We ran r²SCAN+rVV10 on sodium titanium nickel hydride (Na2TiNiH6) (P4/mmm) (remark: the magnetic order is undecided) and found that its total spin moment per formula unit is 0.66 μB. We ran DFT-r2SCAN on Ga4AsP3 (P-43m) and found that its net moment m per formula unit is 0.00 μB. When CsCrW2O8 (Pccm) is calculated with DFT-r2SCAN (remark: another spin order may be lower), the net moment m per formula unit is 3.0 μB. We ran DFT-r2SCAN on magnesium cobalt germanide (Mg2Co3Ge) (P6_3/mmc) and found that its magnetic moment per formula unit is 0.00 μB. When Pd7Ga (Fm-3m) is calculated with DFT-r2SCAN, the total magnetic moment per formula unit is 0.00 μB. When Zr2MnFe3 intermetallic (P6_3/mmc) is calculated with DFT-r2SCAN, the total spin moment per formula unit is 7.33 μB. When LaTi4Pd2 (P4/nmm) is calculated with DFT-r2SCAN (remark: the magnetic order is undecided), the total magnetic moment per formula unit is 1.40 μB. We ran r²SCAN+rVV10 on silver cadmium gallium telluride (AgCdGaTe3) (I-42d) and found that its net moment is 0.00 μB/formula unit. We ran r²SCAN+D4 on vanadium gallium silicide (VGaSi) (Cmcm) and found that its magnetic moment per formula unit is 0.00 μB. We ran r²SCAN+rVV10 on Cs2AgBi intermetallic (Cmcm) and found that its net magnetic moment is 0.00 μB/formula unit. We ran r²SCAN+rVV10 on zirconium rhenium telluride (ZrReTe) (P4/nmm) and found that its total magnetic moment is 0.00 μB per formula unit. We ran DFT-HSE06 on CuHgBe2InTe5 (C2) and found that its total magnetic moment is 0.00 μB/formula unit. We ran DFT-r2SCAN on Cu2SCl (R3m) and found that its magnetic moment per formula unit is 0.00 μB. When AlAsO4 (P3221) is calculated with DFT-r2SCAN, the total spin moment is 0.00 μB/formula unit. We ran DFT-r2SCAN on sodium rhenium nitride (NaReN2) (P6_3/mmc) and found that its net magnetic moment is 0.00 μB/formula unit. We ran DFT-PBE on radium thorium chloride (RaThCl6) (Fdd2) and found that its total magnetic moment is 0.00 μB/formula unit.